DFT results

Crystal & Space group & Method & Result \\
\hline
hafnium tin carbide (Hf3SnC) & Cmcm & r²SCAN & average Bader charge of Hf 1.32 e; average Bader charge of Sn -1.63 e; average Bader charge of C -2.34 e \\
nickel tin silicide (Ni5SnSi) & P4/mmm & r²SCAN & tin electric field gradient (V_zz) -2.06 ×10²¹ V/m²; quadrupole asymmetry parameter for tin 0.00; silicon electric field gradient (V_zz) 0.88 ×10²¹ V/m²; quadrupole asymmetry parameter for silicon 0.00 \\